Computed values

Task: estimate the SCAN result for Pb2WReO6 in Fm-3m (remark: another spin order may be lower).
Answer: total spin moment per formula unit 1.06 μB

Task: estimate the LDA+U result for Pu2SOH2 in P-4m2 (remark: another spin order may be lower).
Answer: total spin moment per formula unit 10.01 μB